First-principles data

Task: estimate the PBEsol result for zircon-type scandium vanadate (space group I41/amd).
Answer: unit cell volume (24 atoms) 278.5 Å³

Task: estimate the Stillinger-Weber (force field) result for HgS2TeZn2 (space group Imm2).
Answer: cell volume 289.8 Å³ and number of formula units Z 2

Task: estimate the PET-OMAD-S (machine-learned potential) result for AsSiTa (space group P4/nmm).
Answer: volume of the unit cell (6 atoms) 95.05 Å³

Task: estimate the LDA result for Al3NP2 (space group P3m1).
Answer: unit cell volume 98.84 Å³ and number of atoms in the cell 6

Task: estimate the r2SCAN result for CF6Rb2 (space group P-4).
Answer: unit cell volume (Z = 1) 163.1 Å³ and volume per atom 18.12 Å³

Task: estimate the LDA result for cubic barium tin oxide.
Answer: volume of the unit cell 68.39 Å³ and number of atoms in the cell 5

Q: What does MACE-MPA-0 (machine-learned potential) give for Ga4P2AsSb (space group P3m1)?
A: The conventional cell volume (8 atoms) is 189.8 Å³.

Task: estimate the MACE-MPA-0 (machine-learned potential) result for Ga2S4Sb (space group I4/m).
Answer: unit cell volume (14 atoms) 357.2 Å³

Q: What does PBEsol give for CaClPSr (space group P4/mmm)?
A: The unit-cell volume (Z = 1) is 104.7 Å³ and the volume per atom is 26.17 Å³.

Q: What does r2SCAN give for GaSe4Th5 (space group I4/m)?
A: The cell volume V is 537.6 Å³ and the number of atoms in the cell is 20.

Q: What does r2SCAN give for Al3Co4Si (space group P4/mmm)?
A: The cell volume is 88.73 Å³ and the number of atoms in the cell is 8.

Q: What does r²SCAN+rVV10 give for MgNaP7 (space group P213)?
A: The unit cell volume is 775.8 Å³ and the number of formula units Z is 4.

Q: What does PET-MAD-S 1.6 (machine-learned potential) give for zinc-blende AsCa?
A: The volume of the conventional unit cell is 298.5 Å³, the number of atoms in the cell is 8 and the volume per atom is 37.32 Å³.

Task: estimate the PBEsol result for breithauptite (nickel antimonide) (space group P63/mmc).
Answer: cell volume V 67.36 Å³, number of atoms in the cell 4 and volume per atom 16.84 Å³

Task: estimate the r²SCAN+rVV10 result for ZnInGeAs3 (space group C2221).
Answer: volume of the unit cell (24 atoms) 579.8 Å³

Task: estimate the r2SCAN result for As3SSc4 (space group Cmmm).
Answer: unit-cell volume 317.1 Å³, number of formula units Z 2 and volume per atom 19.82 Å³